When VZrPtS6 (space group P3m1) is calculated with DFT-LDA (remark: another spin order may be lower), the magnetic moment is 1.07 μB/formula unit. When CoSn2O6 (space group P21212) is calculated with r2SCAN+U+rVV10, the magnetic moment is 0.00 μB/formula unit. When Zr2Rh (space group I4/mmm, No. 139) is calculated with r2SCAN meta-GGA, the magnetic moment is 0.00 μB/formula unit. When YPdCu4 (space group F-43m, No. 216) is calculated with r2SCAN meta-GGA, the magnetic moment is 0.00 μB/formula unit. When PbMnCl6 (space group Pmma) is calculated with HSE06 hybrid DFT (remark: another spin order may be lower), the magnetic moment is 4.00 μB/formula unit. We ran optB88-vdW on YbAgGe (space group P-62m) and found that its magnetic moment is 0.00 μB/formula unit. We ran r2SCAN+U+rVV10 on WMoBr4Cl2 (space group C2/m, No. 12) and found that its magnetic moment is 0.00 μB/formula unit. When Ti2VO4 (space group C2/c, No. 15) is calculated with r2SCAN+U, the magnetic moment is 0.00 μB/formula unit.